AuSiAs [C2, monoclinic]
functional: HSE
calculated E_g (direct): 1.15 eV
calculated band gap including spin-orbit coupling: 0.78 eV
calculated spin-orbit-corrected direct band-gap energy: 1.10 eV

BeTe [P42/mnm, tetragonal], +2% uniaxial strain along [110], other dimensions held
functional: GGA-PBEsol
calculated VBM–CBM gap: 1.83 eV
measured: unstrained BeTe (zinc blende, F-43m): band gap 2.8 eV (300 K, indirect, optical reflection)